Calculated properties

1. PTO (space group P2_1/m): GGA-PBEsol bulk modulus 49 GPa [lab value: PbTiO3 (tetragonal perovskite, P4mm): bulk modulus = 88 GPa (single crystal, Brillouin light scattering)]
2. YScGa4 (space group Immm): r²SCAN mean Bader charge (Y) 1.63 e, mean Bader charge (Sc) 1.54 e, mean Bader charge (Ga) -0.79 e